DFT results

Within GGA-PBEsol, NbMoCo (P3m1) is found to have a total spin moment of 0.48 μB/formula unit.

Within r²SCAN, AlNi2GeSi2 (R3m) is found to have a total magnetic moment of 0.00 μB per formula unit.

Within r2SCAN+U, LiCoF4 (lithium cobalt fluoride) (Pnc2) is found to have a net moment of 0.00 μB/formula unit.

Mn2FeN3 (I4/mmm) was studied in r²SCAN, where its magnetic moment equals 0.00 μB/formula unit.

Within r²SCAN, Mg4HfN4 (magnesium hafnium nitride) (P-3) is found to have a total spin moment per formula unit of 0.00 μB.

Within DFT-LDA, cubic LaFeO3 (Pm-3m) (remark: another spin order may be lower) is found to have a total magnetic moment per formula unit of 2.86 μB.

Within GGA-PBE, RbBSe3 (Cc) is found to have a magnetic moment of 0.00 μB/formula unit.

Ta3Mn3SiB2 (P-62m) was studied in r²SCAN, where its total magnetic moment equals 0.00 μB per formula unit.

Within DFT-LDA, Zr2VRu3Si3 (zirconium vanadium ruthenium silicide) (Amm2) is found to have a magnetic moment of 0.00 μB per formula unit.

TlV3O8 (thallium vanadium oxide) (P2_1/m) was studied in r2SCAN+U, where its total magnetic moment equals 0.00 μB per formula unit.

Li2US3 (lithium uranium sulfide) (C2/m) was studied in GGA-PBEsol, where its magnetic moment equals 2.00 μB per formula unit.

TaYNiSrO6 (F-43m) was studied in SCAN (remark: another spin order may be lower), where its net moment per formula unit equals 2.0 μB.

Within r²SCAN, YAl3Ge3 (yttrium aluminum germanide) (P6_3/mmc) is found to have a net moment per formula unit of 0.00 μB.

Zr3NiH (Cmcm) was studied in r²SCAN, where its net magnetic moment equals 0.00 μB per formula unit.

Within PBEsol+U, KNdS2 (potassium neodymium sulfide) (R-3m) (remark: other calculations of this phase find no net moment) is found to have a magnetic moment of 3.0 μB/formula unit.

Within r²SCAN, CoVBiO6 (cobalt vanadium bismuth oxide) (P4_2nm) (remark: another spin order may be lower) is found to have a total magnetic moment of 4.09 μB per formula unit.

ScNi6Bi2 (P3m1) was studied in GGA-PBE (remark: another spin order may be lower), where its magnetic moment per formula unit equals 1.16 μB.

Within r2SCAN+rVV10, Tl3AsS4 (I-43m) is found to have a net moment of 0.00 μB/formula unit.

the Cr-Ru-Al compound Cr2Ru3Al (P4/mmm) was studied in BEEF-vdW (remark: another spin order may be lower), where its magnetic moment equals 3.13 μB per formula unit.

the Sc-Co-Rh-Pt compound Sc3CoRh2Pt6 (C2/m) was studied in HSE (remark: another spin order may be lower), where its magnetic moment per formula unit equals 3.37 μB.

Within r2SCAN+rVV10, Y6AlSb2 (yttrium aluminum antimonide) (P-62m) is found to have a magnetic moment of 5.9 μB per formula unit.

Within TPSS, the Ir-Co compound IrCo (R-3m) (remark: other calculations of this phase find no net moment) is found to have a total magnetic moment of 1.52 μB/formula unit.

Sr3Mn2O7 (strontium manganese oxide) (I4/mmm) was studied in r²SCAN, where its total magnetic moment equals 0.00 μB/formula unit.

Within HSEsol, K2MgHgAs2 (Ibam) is found to have a total magnetic moment of 0.00 μB per formula unit.